crystal  symmetry  theory  remark  effective mass of electrons [m_0]
Na₂VO₈P₂  P2₁/c  r2SCAN+U  -  23.00
Ge3Si13  P1  r2SCAN  -  0.28
Ag₃Br₅  P1̄  r2SCAN+rVV10  -  0.34
LaHBrF  R-3m  r2SCAN+rVV10  -  5.00
BaAs2  Pc  r2SCAN+rVV10  -  0.74
Nb2S5  P21/m  r2SCAN  doubtful  0.47
Li₃KH₄Se₄  P2  LDA  -  0.35
MoSrKCl₆  P3̄1c  r2SCAN+U+rVV10  -  21.00